Task: estimate the HSE06 hybrid DFT result for RbNa(BF4)2 (R32).
Answer: conventional cell volume (hexagonal axes) 537.8 Å³, number of formula units Z 3 and volume per atom 14.94 Å³

Q: What does SevenNet-l3i5 (machine-learned potential) give for Ni2CoCuIn2 (P3m1)?
A: The conventional cell volume is 84.51 Å³, the number of atoms in the cell is 6 and the volume per atom is 14.08 Å³.

Task: estimate the r2SCAN meta-GGA result for Zr4Nb3 (P21/m).
Answer: conventional cell volume 292.5 Å³, number of formula units Z 2 and volume per atom 20.89 Å³

Q: What does r2SCAN meta-GGA give for Y3Mg2Ag3 (Immm)?
A: The unit-cell volume is 378.7 Å³, the number of atoms in the cell is 16 and the volume per atom is 23.67 Å³.

Task: estimate the r2SCAN meta-GGA result for Mn4GaAl5 (C2/m).
Answer: unit-cell volume (20 atoms) 302.6 Å³

Task: estimate the r²SCAN+rVV10 result for La3PdNi2 (P4/mmm).
Answer: unit cell volume (Z = 1) 134.9 Å³

Task: estimate the r2SCAN meta-GGA result for HfMnSi (Pnma).
Answer: unit cell volume 187.6 Å³, number of atoms in the cell 12 and volume per atom 15.63 Å³

Task: estimate the r²SCAN+rVV10 result for Bi3SbSe3 (P21/m).
Answer: unit cell volume (Z = 2) 447.9 Å³ and volume per atom 31.99 Å³